Computed values

calcite lutetium orthoborate was studied in a model fitted to full electron-phonon transport (PBEsol, on bands fitted to HSE06's), where its peak directionally averaged thermoelectric power factor for electrons, predicted by a model fit to full matrix elements equals 2.1 μW/(cm K²).